First-principles data

DFT-r2SCAN predicts that Nd5Tc2O12 [No. 12] has a volume of the conventional unit cell of 550.2 Å³ and a number of formula units Z of 2. DFT-r2SCAN predicts that La5RuTe4 [No. 12] has a volume of the conventional unit cell (20 atoms) of 665.4 Å³. Buckingham (force field) gives anatase TiO2 [I41/amd] a volume of the conventional unit cell (12 atoms) of 136.0 Å³. r²SCAN+U gives NiCoF4 [No. 109] a volume of the conventional unit cell of 274.3 Å³ and a number of atoms in the cell of 24.